Cd2HgZnS4 [Pmm2] was studied in PBEsol+D3(BJ), where its unit cell volume (8 atoms) equals 183.8 Å³ and its volume per atom equals 22.98 Å³.
Au [Fm-3m] was studied in EAM (force field), where its unit cell volume (4 atoms) equals 71.62 Å³ and its volume per atom equals 17.91 Å³.